DFT results

Formula, Space group, Functional, Result
cubic Ir3Sn7, #229, "r2SCAN, harmonic", "first phonon band gap edge ratio from r2SCAN (upper/lower, 1 when there is no gap) 1; zero-point vibrational energy (ZPVE) from the r2SCAN meta-GGA 24.1 meV atom⁻¹; vib. entropy (298 K, r2SCAN) 387 J/(mol K)"
SrNi4Sn12, Im-3, r2SCAN, formation energy relative to the convex hull 40 meV atom⁻¹; cohesive energy (E_coh) 3.67 eV per atom; DOS at EF 0.43 per eV per atom; bare electronic specific heat coefficient γ 17.3 mJ/(mol K²); density 7.42 g/cm³; energy of formation including the spin-orbit interaction -0.164 eV per atom
Mo5NbRh2, P-4m2, PBEsol+DMFT, coefficient of the T-linear term in the electronic heat capacity 26.664 mJ/(mol K²)
rhombohedral Ca2LaZn2In2, #166, r2SCAN, formation energy relative to the convex hull 63 meV atom⁻¹; cohesive energy (E_coh) 2.71 eV per atom; DOS at EF 0.37 per eV per atom; bare electronic specific heat coefficient γ 6.09 mJ/(mol K²); density 5.00 g/cm³